{"formula": "14H-SiC", "xc": "DFT-PBE", "unit cell volume [Å³]": 295.3, "number of atoms in the cell": 28}
{"formula": "ZrIrCuIn", "sg": "F-43m", "xc": "rSCAN", "unit cell volume [Å³]": 270.2, "number of formula units Z": 4}
{"formula": "Heusler HfPd2Sn", "sg": "Fm-3m", "xc": "r2SCAN+rVV10", "cell volume [Å³]": 278.9, "number of atoms in the cell": 16}
{"formula": "ErFe3N4", "sg": "P4/mmm", "xc": "DFT-r2SCAN", "unit-cell volume (Z = 1) [Å³]": 93.76}